| compound | space group | functional | remark | result |
|---|---|---|---|---|
| PrNiGa | Pnma | r²SCAN | - | theoretical density 7.75 g/cc; energy above the lowest-energy combination of other phases 15 meV atom⁻¹; DOS at EF 0.64 per eV per atom |
| glassy Ge₂₂Sb₃₉Se₃₉ | - | r2SCAN+rVV10 | a learned potential made the glass | density (d) 5.286 g/cc; elastic modulus (E) 26.229 GPa; mean number of nearest neighbours 2.897; mean bond distance 2.637 Å; ΔE_form -0.056 eV atom⁻¹ |
| Ag₅AuO₄ | C2/m | r²SCAN | - | theoretical density 8.037 g/cc; ⟨dNN⟩ 2.019 Å; cell length a 9.467 Å; length of lattice vector b 6.429 Å; lattice parameter c 6.154 Å; interaxial angle β in the conventional cell 118.0 ° |
| Na₂BaSiS₄ | I4̄2m | r²SCAN | - | theoretical density 2.86 g/cc; energy above the lowest-energy combination of other phases 13 meV atom⁻¹; cohesion energy 4.12 eV atom⁻¹ |